Within r²SCAN, a boron interstitial in Ni2Si (Pnma) is found to have a B binding energy (one added atom) of -1.91 eV, a ΔV_rel(B_i) of 10.6 Å³ and a change in total cell magnetisation on addition of one boron atom of 0.00 μ_B.
Within r²SCAN, interstitial B in Nb3Ge2 (P4/mbm) is found to have a B binding energy (one added atom) of -0.42 eV, a ΔV_rel(B_i) of 6.3 Å³ and a change in total cell magnetisation on addition of one boron atom of 0.00 μ_B.
Interstitial B in Fe2CoSn3 (Cmmm) was studied in r²SCAN, where its B binding energy (one added atom) equals -2.01 eV, its ΔV_rel(B_i) equals -3.1 Å³ and its change in total cell magnetisation on addition of one boron atom equals -1.6 μ_B.